Simulation summary

I-42d CuInTe2(001) on I-42d ZnSnSb2(100), fit 2
functional: r2SCAN+rVV10
shortest cross-interface distance d<sub>min</sub>: 2.52 angstrom

R-3m PtCoO2(0001) on Cmcm Ca3VN3(010), fit 2
functional: r2SCAN+rVV10
shortest film–substrate distance: 2.20 angstrom
interface dipole potential step ΔV: 5.43 eV

Fm-3m NiSi2(110) on I41/a BaWO4(001)
functional: r2SCAN+rVV10
shortest film–substrate distance: 1.66 angstrom
interface dipole potential step ΔV: 1.26 eV

Im-3m Fe(100) on I-4 ZnGa2Se4(100)
functional: r2SCAN+rVV10
shortest film–substrate distance: 2.43 angstrom
interface dipole potential step ΔV: -1.68 eV